monoclinic In2 N2 P3 Sc3 in C2/m
functional: HSE12s
remark: doubtful: it includes the strain energy of another functional's geometry
ΔH_mix relative to In2Sc3N5 (C2/m) and In2Sc3P5 (C2/m): 205.7 meV per atom

Ti5ZnCd2 in I4/mmm
functional: DFT-r2SCAN
volume: 17.3 Å^3/atom